HSE06 gives NiAs-type SnIr in P63/mmc, No. 194 a density of states within about 0.2 eV of the Fermi energy of 0.305 states/eV per atom and an average Fermi velocity of 9.794 10⁵ m/s.

r2SCAN with HSE06 band edges predicts that magnesium incorporated on the yttrium sublattice in monoclinic Ga2Y4O9 in P21/c, No. 14 (Wyckoff position 4e at (0.27, 0.1, 0.8)) has a charge-state transition level (0/1-) referenced to the VBM of 1.33 eV and a charge-state transition level (0/1-) under the CBM of 4.00 eV.

HSE06 predicts that a (111) film of Mn3Rh (about 8 Å thick, with Ir for the outermost Mn) has a work function φ of 5.2 eV.

r2SCAN predicts that tetragonal Cu3Rh4Ge in I4/mmm, No. 139 has a magnon bandwidth of 331 meV.

r2SCAN predicts that the 121Sb Mössbauer parameters of tetragonal Pd3MgCa2Sb4 in P-4m2, No. 115 has a ⟨δ⟩ relative to InSb of 0.35 mm/s.

r2SCAN predicts that tetragonal HoGdLi2F8 in I-4, No. 82 has a closest Li–F contact distance of 1.89 angstrom, a closest Ho–F contact distance of 2.23 angstrom and a closest Gd–F contact distance of 2.29 angstrom.

r2SCAN predicts that CaNiAl9 in P63/mmc has an electron-phonon resistivity at 300 K of 16 uOhm cm.

r2SCAN+rVV10 predicts that Ba2S3 in I41md (at 300 K) has a κ_lat of 0.85 W/(m K), a κ_lat without phonon-isotope scattering of 0.85 W/(m K), a lattice thermal conductivity including grain-boundary scattering (100 nm grains) of 0.70 W/(m K), a lattice contribution to the thermal diffusivity of 0.62 mm²/s, a heat capacity at constant volume (Cv) of 1.37 MJ/(m³ K) and a Cv-weighted anharmonic phonon linewidth as % of frequency of 5.0.

r2SCAN gives triclinic MoBiO4 in P-1, No. 2 a ρ of 6.94 g/cc, an E_compound − E_competing phases of 67 meV atom⁻¹ and a cohesive energy per atom of 4.98 eV/atom.

r2SCAN with HSE06 band edges predicts that aluminum incorporated on the carbon sublattice in antifluorite Be2C (in the growth limit that most favours this defect) (remark: further charges may be stable) has a defect formation energy E^f for a mid-gap Fermi level of 8.84 eV.

PBEsol predicts that orthorhombic PtPdB in Pmn21, No. 31 (SL with (m, n) = (1, 1)) has a heat of formation of -0.3 eV/atom.

optPBE-vdW predicts that cubic Nb3As in Pm-3n, No. 223 has a min. optical phonon freq. at Γ (imag. as negative) of 129.2 cm⁻¹.

PBEsol gives hexagonal Al3Ti6C2N in P6322, No. 182 (under biaxial strain of -0.75% in the (0001) plane) a computed energy band gap of 0.0 eV.

PET-OMat-S (machine-learned potential) predicts that monoclinic RhNa2SbSe4 in P2/m, No. 10 (SL with (m, n) = (1, 1)) has a heat of formation of -0.6 eV/atom.

HSE06 gives trigonal Mn2PbTlCl8 in P-3, No. 147 a computed direct gap Eg^dir of 0.72 eV and a computed Eg (with SOC) of 0.61 eV.

r2SCAN gives NiPd2Sb2 in Ibam a ρ × λ (worst axis) of 18.2 ×10⁻¹⁶ Ω m².

PBEsol predicts that AgSn2Se3 in Immm (-1% biaxial strain in the (001) plane) has a V/N of 23 Å³ per atom.

r2SCAN+U gives triclinic FeVP2O8 in P1, No. 1 an energy above the ground-state hull of 41 meV atom⁻¹ and a ρ of 3.46 g/cc.

r2SCAN gives germanium incorporated on the titanium site in a-O0.6667Ti0.3333 (averaged over sites, EF = E_VBM, μ_Ge from elemental Ge and μ_Ti from ω-phase Ti) (remark: the same calculation in HSE06 failed its lab check; a learned potential made the glass) an E_f (q = +1) of 4.42 eV, an E_f (q = 0) of 4.85 eV, an E_f (q = -1) of 7.74 eV and an E_f (q = -2) of 10.94 eV.

r2SCAN+rVV10 gives ScSb(100) deposited on AlP(110) a shortest interfacial contact distance of 2.55 angstrom and an interface dipole potential step ΔV of -0.36 eV.

r2SCAN predicts that a neutral palladium monovacancy (site 2 of 7) in orthorhombic BiPd14Pt in Amm2, No. 38 (32-atom supercell, referenced to the pure elements) has a defect formation energy of 1.1 eV.

r2SCAN gives Pb2(C2O4)Cl2 in C2/m a root-mean-square displacement of lead atoms along a at 298 K of 0.130 angstrom, an rms displacement of Pb along the b axis at 298 K of 0.127 angstrom, an rms vibrational amplitude of lead in the c direction at 298 K of 0.126 angstrom, a root-mean-square displacement of carbon atoms along a at 298 K of 0.109 angstrom, an rms displacement of C along the b axis at 298 K of 0.103 angstrom and an rms vibrational amplitude of carbon in the c direction at 298 K of 0.101 angstrom.

HSE06 predicts that the (110) surface of Ti3Sn2O10 in Cmm2 (ending in 5 O over Ti4Sn, from the bulk band edges) has a surface ionization potential of 8.6 eV.

r2SCAN+rVV10 predicts that a neutral cadmium monovacancy in cubic ordered Mg0.75Cd0.25Te in P-43m, No. 215 (in the cadmium-rich limit) has a formation energy before geometry optimization of 3.55 eV and a net moment change of 2 μB.

SevenNet-l3i5 (machine-learned potential) gives tetragonal ZnCo2W in P4/mmm, No. 123 (under biaxial strain of -2.4% in the (001) plane) (remark: doubtful: it relaxed to a cell whose proportions differ from the given one's by over 8%) a strain energy Es of 19.77 meV atom⁻¹ and an average in-plane stress (σxx + σyy)/2 (tensile > 0) of -11.18 GPa.

HSE06 predicts that PbPaCl6 in C2/m has a computed direct gap Eg^dir of 3.09 eV.

PBE predicts that monoclinic LaSbS2Br2 in P21/c, No. 14 has a heat of formation of -1.3 eV/atom.

MACE-MPA-0 (machine-learned potential) predicts that hexagonal Ga3NiPdPtZr3 in P-62m, No. 189 has a min. optical phonon freq. at Γ (imag. as negative) of -50.76 cm⁻¹.

HISS predicts that monoclinic Nb2BaO6(110) in C2/m, No. 12 (slab thickness = 10.8 Å) has a surface ionization potential of 8.3 eV.

r2SCAN shifted to the HSE06 gap gives orthorhombic Cu2BaS2 in Fddd, No. 70 a refractive index na at 589 nm of 3.04, an index of refraction along b at a wavelength of 589 nm of 2.99 and a nc(589 nm) of 3.35.

r2SCAN+rVV10 predicts that AgOsCl2F6 in Cmmm has a V/N of 19 Å³ per atom.

r2SCAN+rVV10 predicts that trigonal Pb2AtBr3 in P3m1, No. 156 has a Pb 6s orbital occupancy per atom of 2.0, a centre of gravity of the occupied Pb 6s states with respect to the top of the valence band of -6.91 eV, a Pb 6p orbital occupancy per atom of 1.4, an At 6p orbital occupancy per atom of 5.2, a centre of gravity of the occupied At 6p states with respect to the top of the valence band of -1.02 eV and a Br 4p orbital occupancy per atom of 5.4.